amorphous Ge-Te-S-Se (30 at.% Te, 19 at.% S and 14 at.% Se, balance Ge) by r²SCAN+rVV10 (remark: a learned potential made the glass; this method failed its lab check; its conductivities tend to be low) → harmonic (Allen-Feldman) thermal conductivity at 100 K 0.129 W/m·K, harmonic (Allen-Feldman) thermal conductivity at 150 K 0.137 W/m·K, harmonic (Allen-Feldman) thermal conductivity at 200 K 0.141 W/m·K, harmonic (Allen-Feldman) thermal conductivity at 250 K 0.142 W/m·K, harmonic (Allen-Feldman) thermal conductivity at 400 K 0.144 W/m·K, harmonic (Allen-Feldman) thermal conductivity at 500 K 0.145 W/m·K
orthorhombic RaYCuSe3 (Cmcm) by r²SCAN+rVV10 → ⟨V_Bader⟩(Ra) 30.1 Å3, ⟨V_Bader⟩(Y) 14.9 Å3, ⟨V_Bader⟩(Cu) 14.7 Å3, ⟨V_Bader⟩(Se) 32.8 Å3